Calculated properties

Calculations on glassy Si-P-O (cation ratio Si:P = 70:30) with r2SCAN+rVV10 (remark: a learned potential made the glass) yield a Cahill-Watson-Pohl minimum thermal conductivity at T = 300 K of 1.0 W m⁻¹ K⁻¹, a Cahill–Pohl κ_min in the high-temperature limit of 1.2 W m⁻¹ K⁻¹, a longitudinal acoustic velocity of 5.70 km/s and a shear sound velocity of 3.33 km/s.
Calculations on Cs4PdTe2Cl2 (Cmmm, orthorhombic) with DD-r2SCANH with spin-orbit coupling yield a calculated VBM–CBM gap of 1.54 eV.